DFT results

MACE-MPA-0 (machine-learned potential) run on Ti2SnN (P63/mmc) finished: volume of the unit cell = 115.7 Å³, number of atoms in the cell = 8